First-principles data

* Ni2Zn3Sn2 [P63/mmc], neutral Ni vacancy (8-fold site), 42-atom cell: r2SCAN+rVV10 D(E) averaged from about 0.4 eV below to about 0.4 eV above EF 0.289 states/eV per atom
* W3Se4S2 [P-6m2], (0001) surface, ending in Se over W, Se and S, from the bulk band edges: r2SCAN+rVV10 E_vac − E_CBM 4.41 eV
* Cs₂KRhC₆N₆ (1 0 1̄) surface [P2₁/c], terminated by N over CN and CN, from the bulk band edges: DFT (r2SCAN) E_vac − E_CBM 2.14 eV
* Zr8Sn3Ge [P422]: DFT (r2SCAN) lowest zone-centre optic mode frequency (negative when imaginary) 83.75 1/cm
* AlScLa₂S₆ [P2₁/c], at 600 K: DFT (r2SCAN) κL along a in a single 100 nm grain 1.1 W/mK, b-axis lattice thermal conductivity of a single 100 nm grain 1.1 W/mK, κL along c in a single 100 nm grain 1.3 W/mK
* LaLiCs₂I₆ [P3̄m1]: r2SCAN+rVV10 hull distance 13 meV atom⁻¹, cohesive energy Ec 3.31 eV per atom, ρ_calc 4.46 g/cm^3, SOC-corrected formation energy -1.686 eV per atom [expt.: LaLiCs2I6 (elpasolite, Fm-3m): density 4.3 g/cm³ (approximate value, Ce-doped)]
* Ca₈AsP₃I₄ [R3̄m], As-site C: DD-RSH-CAM (+/0) defect level above the top of the valence band 0.78 eV, donor ionization energy (+/0) 1.97 eV, acceptor ionization energy (0/−) 1.48 eV, (0/−) defect level below the bottom of the conduction band 1.27 eV
* PdSiSe₃ [C2/m], holes: r2SCAN with spin–orbit coupling (remark: The undoped crystal's own electrons and holes change the coefficient by 10 μV/K or more up to 10¹⁸ per cm³ at 900 K, and the second set's often at heavier doping and lower temperature too. Those values hang on the gap, and on giving electrons and holes the same relaxation time. r2SCAN usually makes a gap too narrow) thermopower at 300 K for a doping level of 1e+18 cm⁻³ 593 uV/K, thermopower at 300 K for a doping level of 1e+19 cm⁻³ 396 uV/K, thermopower at 300 K for a doping level of 1e+20 cm⁻³ 220 uV/K, thermopower at 300 K for a doping level of 1e+21 cm⁻³ 107 uV/K
* SnZr₅Ge₂ [I4/mcm]: DFT (r2SCAN) distance between the nearest zirconium and germanium atoms 2.79 Å, distance between the nearest zirconium and tin atoms 3.02 Å
* GaAl2N3 [I4/mmm], -2.4% biaxial strain in the (001) plane: PET-OMat-S (machine-learned potential) atomic volume 8.6 Å³ per atom
* Al₉Cu₄Ni₂ [P3̄m1], at 20 GPa: MS-PBEl D(E) averaged from about 0.4 eV below to about 0.4 eV above EF 0.206 states/eV per atom
* Tl(0001)/wurtzite-type GaN(112̄0): r2SCAN+rVV10 with HSE06 band edges n-type barrier height 1.12 eV